Simulation summary

TiMoWO9 (space group P4mm, tetragonal)
functional: SevenNet-l3i5 (machine-learned potential)
unit cell volume: 176.7 Å³
number of atoms in the cell: 12

Cs2Tl3Br5 (space group C2/m, monoclinic)
functional: PET-MAD-S 1.6+D3(BJ) (machine-learned potential)
unit cell volume (Z = 2): 814.4 Å³

Ti6Mn3TlIn2 (space group Cmmm)
functional: vdW-DF3-opt2
unit cell volume: 382.5 Å³
number of formula units Z: 2
volume per atom: 15.94 Å³

K6O2ClBr (space group Cmmm, orthorhombic)
functional: MACE-MPA-0 (machine-learned potential)
unit cell volume: 569.4 Å³
number of formula units Z: 2

Sn2GeSi (space group Pmm2, orthorhombic)
functional: DFT (PBE)
unit cell volume: 115.9 Å³
number of formula units Z: 1
volume per atom: 28.99 Å³

K2CdSnBr6 (space group R3)
functional: DFT (PBEsol)
unit cell volume (hexagonal axes): 1004 Å³
number of atoms in the cell: 30
volume per atom: 33.47 Å³

YNbO4 (space group Cmmm, orthorhombic)
functional: DFT (PBEsol)
unit cell volume: 156.1 Å³
number of formula units Z: 2
volume per atom: 13.01 Å³

Ta8Ag3Au (space group P1)
functional: DFT (PBEsol)
remark: doubtful: it relaxed to a cell whose proportions differ from the given one's by over 8%
unit cell volume (Z = 1): 209.6 Å³

ordered AlSb0.5As0.25P0.25 (space group P-42m, tetragonal)
functional: DFT (PBEsol)
unit cell volume: 201.3 Å³
number of atoms in the cell: 8

PtPdNi2Si4 (space group Pm, monoclinic)
functional: PET-OMat-S (machine-learned potential)
unit cell volume (8 atoms): 109.9 Å³

SbBO3 (space group Pbcm, orthorhombic)
functional: r²SCAN+rVV10
unit cell volume: 266.2 Å³
number of atoms in the cell: 20

Mg3ZnO4 (space group R-3m, rhombohedral)
functional: optB88-vdW
unit cell volume (hexagonal axes): 233.9 Å³
number of formula units Z: 3
volume per atom: 9.744 Å³

CuO (space group P42/mmc, tetragonal)
functional: PET-OMat-S (machine-learned potential)
unit cell volume: 44.28 Å³
number of atoms in the cell: 4

GaAlP2 (space group P3m1)
functional: DFT (PBEsol)
unit cell volume: 81.17 Å³
number of formula units Z: 1

HfAgGe2 (space group P4/nmm)
functional: DFT (PBEsol)
unit cell volume: 138.4 Å³
number of formula units Z: 2

Fe3PtPdNi7 (space group Pmm2, orthorhombic)
functional: PET-OMat-S (machine-learned potential)
unit cell volume: 142.9 Å³
number of formula units Z: 1

Gd4NSe3Cl3 (space group P63mc, hexagonal)
functional: PBE+U
unit cell volume (22 atoms): 524.7 Å³

InB5N3P3 (space group Cm, monoclinic)
functional: PET-OMAD-S (machine-learned potential)
unit cell volume (24 atoms): 269.7 Å³

TiAl2Si2 (space group P-3m1)
functional: DFT-LDA
unit cell volume (5 atoms): 81.62 Å³

AuSn (space group Pm-3m)
functional: r2SCAN meta-GGA
unit cell volume (Z = 1): 43.68 Å³

Mg2NbIn (space group P4/mmm, tetragonal)
functional: DFT-LDA
unit cell volume (Z = 1): 74.13 Å³

Sc3C2F (space group Immm, orthorhombic)
functional: r2SCAN meta-GGA
unit cell volume (12 atoms): 153.8 Å³
volume per atom: 12.82 Å³

Ga3ZrO6 (space group R-3m)
functional: r2SCAN meta-GGA
unit cell volume (hexagonal axes): 380.1 Å³
number of atoms in the cell: 30
volume per atom: 12.67 Å³

BaTiS3 (space group P4mm, tetragonal)
functional: HSE06 hybrid DFT
unit cell volume: 112.0 Å³
number of formula units Z: 1